r²SCAN+rVV10 predicts that rhombohedral Ga2O3(0001) on top of hexagonal WC(11-20) (remark: an idealized interface; this method failed its lab check) has an inverse interface capacitance with frozen ions of 0.1 m²/F and an added equivalent oxide thickness with frozen ions of 0.0 Å.